{"formula": "ordered Cs0.5Rb0.5AlS2", "sg": "C2, #5", "case": "-1% uniaxial strain along [010]", "xc": "DFT-r2SCAN", "longest center-to-vertex distance in the Rb coordination polyhedron [Å]": 3.700, "average Poisson strain [%]": 0.261}